Mg2CdO6S in P-1, No. 2; r2SCAN; distance to the convex hull: 44 meV/atom; cohesion energy: 4.52 eV atom⁻¹; theoretical density: 4.02 g/cm3
La3Sc2AlO9 in P21/c; r2SCAN; net spin moment: 0.00 μ_B/atom
cubic ZrO2(110)/cubic K2O(110) stack; r²SCAN+rVV10; interfacial work of separation: 2.17 J/m^2; minimum distance across the interface d_min: 1.96 Å; interface dipole (ID): 2.38 eV
Ti8Pt7Al15 in Imm2; r2SCAN; maximum ρλ over the transport axes: 235 ×10⁻¹⁶ Ω m²; spin polarisation of the current: 5 %